DFT results

Nb4 Ni1 S8 [P6_3/mmc, #194], (0001) slab by r²SCAN+rVV10 → work function φ 5.20 eV
C18H10Cr2O6 [P2_1/c, #14] by r²SCAN+rVV10 → closest H–C contact distance 1.08 Å, closest C–O contact distance 1.16 Å, first-neighbor distance r(C–C) 1.40 Å, closest Cr–C contact distance 1.82 Å
La5 S7 [C2/m, #12] by r²SCAN+rVV10 → elastic stiffness C11 111 GPa, elastic stiffness C12 53.8 GPa, elastic stiffness C13 56.1 GPa, elastic stiffness C22 128 GPa, elastic stiffness C23 43.2 GPa, elastic stiffness C33 103 GPa
α-magnesium pyrovanadate [P2_1/c, #14], Mo_V, 4e (0.36, 0.74, 0.03) by hybrid DFT (HSE06) (remark: further charges may be stable) → donor level (+/0) above Ev 3.77 eV, donor level (+/0) below Ec 1.02 eV
Al1 Cu2 In1 S4 [I-42m, #121], Mg_Al by r²SCAN with HSE06 band edges → acceptor level (0/-) above Ev 0.15 eV, acceptor level (0/-) below Ec 1.61 eV
Ba1 Ir2 Si2 [P2_1/c, #14] by DFT (r2SCAN) → E_form -0.96 eV atom⁻¹
Ag1 Au2 Ba2 [Immm, #71] by DFT (r2SCAN) → average volume of barium atoms by Bader partitioning 28.2 Å³, average volume of silver atoms by Bader partitioning 28.7 Å³, average volume of gold atoms by Bader partitioning 32.1 Å³
Al1 Fe2 Pt2 [C2/m, #12] by optB88-vdW (remark: doubtful: it includes the strain energy of another functional's geometry) → E_form -0.41 eV atom⁻¹
CuAu-type copper indium ditelluride by hybrid DFT (HSE06) → computed band gap 0.83 eV [measured: CuInTe2 (chalcopyrite, I-42d): band gap = 0.95 eV (298 K)]
O8 Sn3 Zn2 [C2/m, #12], at a temperature of 300 K by DFT (r2SCAN) → median free path ℓ of the phonons that carry heat 160 nm, median group speed of heat-conducting phonon modes 3.2 km s⁻¹, median τph (heat carriers) 43 ps
C2 Ca1 Ru2 [Fddd, #70] by MACE-MPA-0 (machine-learned potential) → frequency of the lowest Γ-point optical mode (negative values denote imaginary frequencies) 82.56 cm^-1
Al1 Mo1 Ni14 [P4/mmm, #123] by DFT (r2SCAN) → E_form -0.09 eV atom⁻¹